We ran r2SCAN+D4 on C$_{15}$H$_7$Cl$_2$N$_4$O$_2$ [P2$_1$/c] (remark: doubtful: the cell isn't fully relaxed) and found that its cell volume V is 1365 Å³, its number of atoms in the cell is 120 and its volume per atom is 11.37 Å³.